First-principles data

formula	symmetry	theory	result
NbLaO4	Cmc21, #36	SevenNet-0 (machine-learned potential)	conventional cell volume 340.9 Å³; number of atoms in the cell 24
SnPd4Sc3	Im-3m, #229	DFT-r2SCAN	conventional cell volume 284.3 Å³; number of formula units Z 2
PtBr2ClI	C2/m, #12	HSE06+D3(BJ)	conventional cell volume (Z = 4) 519.2 Å³
PdSr	Cmcm, #63	DFT-PBEsol	conventional cell volume (8 atoms) 209.8 Å³; volume per atom 26.23 Å³